Computed values

We ran HSE06+D3 on CdAl2Te4 (space group I-42m, no. 121) and found that its volume of the unit cell (14 atoms) is 425.7 Å³.
When Li13ScHf5N12 (space group P31m, no. 157) is calculated with r2SCAN meta-GGA, the unit cell volume is 298.5 Å³ and the number of formula units Z is 1.
When Mg3I5Cl (space group P31m, no. 157) is calculated with r2SCAN+rVV10, the volume of the unit cell (Z = 1) is 295.5 Å³.
We ran r2SCAN meta-GGA on VFeCo4Ga2 (space group P4/mmm, no. 123) and found that its unit cell volume is 93.44 Å³, its number of formula units Z is 1 and its volume per atom is 11.68 Å³.